compound; space group; functional; remark; result
CsNiCl3; P63/mmc; PBE+U; other calculations of this phase find no net moment; magnetic moment per formula unit 2.0 μB
BaCdSe2; Pnma, No. 62; r2SCAN+rVV10; -; magnetic moment 0.00 μB/formula unit